| crystal | symmetry | case | method | remark | E_surf [J m⁻²] | expt. |
|---|---|---|---|---|---|---|
| Fr4SnTe4 | No. 121 | (110) surface plane | r²SCAN+rVV10 | - | 0.26 | - |
| cadmium monoxide (CdO) | No. 216 | (100) surface plane, top layer half a layer of Cd, then O | DFT (r2SCAN) | - | 1.39 | CdO (Fm-3m): mean surface energy = 0.5 J/m² (rough surface enthalpy from heat of dissolution of powder, heat of solution calorimetry) |
| Heusler Pd2HfAl | No. 225 | (110) surface plane, top layer Pd2HfAl, then Pd2HfAl | DFT (r2SCAN) | - | 1.59 | - |
| Lu11HfSb3SiO28 | No. 12 | (40-1) surface plane | DFT (r2SCAN) | - | 1.26 | - |
| Co10Ge3O16 | No. 166 | (10-14) surface plane | DFT (r2SCAN) | may be polar | 1.08 | - |
| InAl3P2As2 | No. 8 | (010) surface plane, film thickness 10.0 Å | r²SCAN+D3(BJ) | - | 1.00 | - |
| Ir4Ge5Te3 | No. 1 | (010) surface plane | r²SCAN+rVV10 | - | 1.33 | - |
| Th5Rh2 | C2/c | (310) surface | DFT (r2SCAN) | - | 1.29 | - |
| silicon(IV) oxide (SiO2) | No. 5 | (001) surface plane | r²SCAN+rVV10 | - | 1.36 | SiO2 (phase not stated): mean surface energy = 0.287 J/m² |
| YPdSn2 | No. 63 | (021) surface plane | DFT (r2SCAN) | - | 0.74 | - |
| AgTe3 | No. 229 | (211) surface plane, top layer half a layer of Te, then AgTe | r²SCAN+rVV10 | - | 0.42 | - |
| monoclinic Ba2BiSbO6 | - | (001) surface plane, top layer half a layer of Bi, then O | DFT (r2SCAN) | - | 0.78 | - |
| Zn2SnGeN4 | No. 7 | (230) surface plane | DFT (r2SCAN) | may be polar | 1.81 | - |
| Cu3BSe4 | No. 121 | (110) surface plane | DFT (r2SCAN) | - | 0.45 | - |
| IrB3 | No. 194 | (20-21) surface plane | DFT (r2SCAN) | - | 1.77 | - |
| HfZr4C5 | I4/mmm | (101) surface, ending in half a plane of C over Zr, C, Zr, C and Hf | DFT (r2SCAN) | - | 3.63 | - |